DFT results

amorphous Ge33Se59Te8 / r2SCAN+rVV10 (remark: a learned potential made the glass; this method failed its lab check; its conductivities tend to be low) / harmonic Allen-Feldman heat conductivity at 300 K: 0.146 W m⁻¹ K⁻¹ / Dth at 300 K: 0.116 mm²/s
amorphous Hf59La32Sr9 oxynitride with 30% N / r2SCAN+rVV10 (remark: a learned potential made the glass; this method failed its lab check; its conductivities tend to be low) / harmonic Allen-Feldman heat conductivity at 300 K: 0.713 W m⁻¹ K⁻¹ / Dth at 300 K: 0.327 mm²/s
85.1GeO2-11.5Bi2O3-3.4Al2O3 glass (mol%) / r2SCAN+rVV10 (remark: a learned potential made the glass; this method failed its lab check; its conductivities tend to be low) / harmonic Allen-Feldman heat conductivity at 300 K: 0.493 W m⁻¹ K⁻¹ / Dth at 300 K: 0.254 mm²/s
Si41B23C25H11 glass (2.275 g/cc) / r2SCAN+rVV10 (remark: a learned potential made the glass; this method failed its lab check; its conductivities tend to be low) / harmonic Allen-Feldman heat conductivity at 300 K: 0.836 W m⁻¹ K⁻¹ / Dth at 300 K: 0.427 mm²/s
amorphous Zn53Sn47 oxide / r2SCAN+rVV10 (remark: a learned potential made the glass; this method failed its lab check; its conductivities tend to be low) / harmonic Allen-Feldman heat conductivity at 300 K: 0.819 W m⁻¹ K⁻¹ / Dth at 300 K: 0.312 mm²/s
61GeO2-39TiO2 glass (mol%) / r2SCAN+rVV10 (remark: a learned potential made the glass; this method failed its lab check; its conductivities tend to be low) / harmonic Allen-Feldman heat conductivity at 300 K: 0.739 W m⁻¹ K⁻¹ / Dth at 300 K: 0.354 mm²/s
81.8TiO2-10.5Ta2O5-7.7BaO glass (mol%) / r2SCAN+rVV10 (remark: a learned potential made the glass; this method failed its lab check; its conductivities tend to be low) / harmonic Allen-Feldman heat conductivity at 300 K: 0.948 W m⁻¹ K⁻¹ / Dth at 300 K: 0.379 mm²/s
43.5Al2O3-30.4Nb2O5-26.1TiO2 glass (mol%) / r2SCAN+rVV10 (remark: a learned potential made the glass; this method failed its lab check; its conductivities tend to be low) / harmonic Allen-Feldman heat conductivity at 300 K: 1.05 W m⁻¹ K⁻¹ / Dth at 300 K: 0.442 mm²/s